DFT results

Within r2SCAN meta-GGA, Pd8Se7S (P1) is found to have a unit cell volume of 315.3 Å³ and a number of formula units Z of 1. Li2NiP2O7 (P2_1, No. 4) was studied in r2SCAN+U, where its unit cell volume equals 267.8 Å³ and its number of formula units Z equals 2. Within MACE-MPA-0 (machine-learned potential), NaCl-type tin monosulfide is found to have a unit cell volume (8 atoms) of 201.1 Å³. cassiterite (tin dioxide) was studied in PBEsol+D3(BJ)-ATM+SOC, where its unit cell volume equals 72.21 Å³ and its number of formula units Z equals 2. Within r2SCAN meta-GGA, LuAgSe2 (R3m, No. 160) is found to have a unit cell volume (hexagonal axes) of 1268 Å³ and a number of atoms in the cell of 48. Within r2SCAN+rVV10, Ca2BrCl3 (Pmn2_1, No. 31) is found to have a unit cell volume of 280.6 Å³ and a number of formula units Z of 2. GdTiO2S (P4/mmm) was studied in GGA-PBE, where its unit cell volume (Z = 1) equals 74.40 Å³. Within r2SCAN meta-GGA, Ruddlesden–Popper Cs2PbI2Cl2 is found to have a unit cell volume (Z = 2) of 623.0 Å³. Sn2OTe (P2_1/m, No. 11) was studied in r2SCAN+rVV10, where its unit cell volume (8 atoms) equals 197.9 Å³. ZrNbGe2Sb2 (P4mm, No. 99) was studied in BEEF-vdW, where its unit cell volume (Z = 1) equals 122.9 Å³. Within r2SCAN meta-GGA, CaP (calcium monophosphide) (P-6m2, No. 187) is found to have a unit cell volume of 97.47 Å³, a number of atoms in the cell of 4 and a volume per atom of 24.37 Å³. Nb2Ni (I4/mcm, No. 140) was studied in AM05, where its unit cell volume equals 183.9 Å³ and its number of atoms in the cell equals 12.